GdNbReB6 (Pmma)
functional: r²SCAN
modulus of rigidity (G): 210 GPa
E-modulus: 494 GPa

Ni3CuIn2 (P-6m2)
functional: r²SCAN
ρ_0λ along c: 10.61 10⁻¹⁶ Ω m²

SrHgSnS4 (I-4)
functional: r²SCAN
calculated E_g^dir: 2.20 eV

LiNiFeF6 (P42nm)
functional: r²SCAN+U
atomic volume: 10.9 Å3/atom